Simulation summary

orthorhombic BaNb₂O₄ in #35 was studied in r²SCANh, where its unit cell volume equals 397.6 Å³ and its number of atoms in the cell equals 28.

monoclinic HgBi₂F₈ in #12 was studied in r²SCAN+SOC, where its volume of the unit cell equals 346.4 Å³, its number of formula units Z equals 2 and its volume per atom equals 15.74 Å³.

Within SCAN, tetragonal Pt₆InAl in #123 is found to have a unit cell volume of 119.4 Å³ and a number of atoms in the cell of 8.

tetragonal CaRhNiPb₂ in #119 was studied in DFT (LDA), where its volume of the conventional unit cell equals 210.4 Å³ and its number of atoms in the cell equals 10.

Within rev-vdW-DF2, rhombohedral Bi₈Se₃ in #166 is found to have a unit-cell volume (hexagonal axes) of 1072 Å³, a number of formula units Z of 3 and a volume per atom of 32.49 Å³.

tetragonal CsCoO₂ in #122 was studied in r²SCAN+U, where its volume of the conventional unit cell equals 285.9 Å³ and its number of atoms in the cell equals 16.

tetragonal Rb₂HgGeSe₄ in #82 was studied in PET-OMAD-S (machine-learned potential), where its unit cell volume (Z = 2) equals 505.2 Å³.

Within PET-MAD-S 1.6 (machine-learned potential), cubic HgTe (mercury(II) telluride) in #216 is found to have a cell volume V (8 atoms) of 284.8 Å³ and a volume per atom of 35.60 Å³.

cubic diamond (carbon) was studied in CHGNet 0.3.0 (machine-learned potential), where its volume of the unit cell equals 45.60 Å³, its number of atoms in the cell equals 8 and its volume per atom equals 5.700 Å³.

pyrite-type magnesium ditelluride in #205 was studied in DFT-r2SCAN, where its volume of the unit cell (Z = 4) equals 355.6 Å³.

tetragonal CaCl₂ (calcium dichloride) in #122 was studied in DFT-HSE06, where its unit-cell volume equals 458.0 Å³ and its number of atoms in the cell equals 12.

tetragonal FeGaGe in #129 was studied in DFT-HSE06, where its volume of the conventional unit cell equals 84.33 Å³ and its number of formula units Z equals 2.

monoclinic CsRbLi₃I₅ in #8 was studied in DFT-HSE06, where its unit-cell volume equals 771.5 Å³ and its number of formula units Z equals 2.

Within SevenNet-l3i5 (machine-learned potential), triclinic ZnBiAsO₅ in #2 is found to have a volume of the conventional unit cell (16 atoms) of 226.4 Å³ and a volume per atom of 14.15 Å³.

Within rVV10, GdFeO3 in Pnma is found to have a unit cell volume of 236.2 Å³ and a number of atoms in the cell of 20.

Within PET-OMAD-S (machine-learned potential), cubic Nb₇Au in #229 is found to have a unit-cell volume (Z = 2) of 277.7 Å³ and a volume per atom of 17.35 Å³.

tetragonal La₄Sn₂Sb in #122 was studied in DFT-r2SCAN, where its cell volume equals 943.0 Å³, its number of formula units Z equals 4 and its volume per atom equals 33.68 Å³.

Within BEEF-vdW, Sc3AsS2Se4 in Cm is found to have a volume of the conventional unit cell (Z = 2) of 493.7 Å³.

tetragonal Nb₆HgAl in #129 was studied in DFT-r2SCAN, where its unit cell volume (32 atoms) equals 584.0 Å³.

Within DFT-r2SCAN, tetragonal PbY₂O₂ in #139 is found to have a conventional cell volume of 206.4 Å³ and a number of atoms in the cell of 10.

Within r²SCAN+rVV10, SrCa2Sn3Te6 in C2/m is found to have a cell volume of 796.8 Å³ and a number of atoms in the cell of 24.

monoclinic Bi₃SbSe₆ in #11 was studied in r²SCAN+rVV10, where its unit cell volume equals 584.8 Å³, its number of formula units Z equals 2 and its volume per atom equals 29.24 Å³.

Within r²SCAN0, orthorhombic GdPt in #62 is found to have a unit cell volume (8 atoms) of 181.1 Å³.

Within DFT-r2SCAN, NiPt2Cu2 in C2/m is found to have a unit-cell volume (10 atoms) of 130.1 Å³ and a volume per atom of 13.01 Å³.